Task: estimate the SevenNet-0 (machine-learned potential) result for W<sub>2</sub>TaSi<sub>6</sub> (space group Fmmm, no. 69).
Answer: cell volume (Z = 4) 507.5 Å³

Q: What does r2SCAN+D3(BJ)-ATM give for C<sub>4</sub>H<sub>8</sub>I<sub>4</sub>Sn (space group P-42<sub>1</sub>c, no. 114)?
A: The cell volume (34 atoms) is 640.1 Å³ and the volume per atom is 18.83 Å³.

Task: estimate the r2SCAN+rVV10 result for TlBiTe<sub>2</sub> (space group R-3m, no. 166).
Answer: cell volume (hexagonal axes, 12 atoms) 416.3 Å³

Q: What does r2SCAN meta-GGA give for La2Ga3Ge (space group P-6m2)?
A: The cell volume is 141.3 Å³, the number of atoms in the cell is 6 and the volume per atom is 23.55 Å³.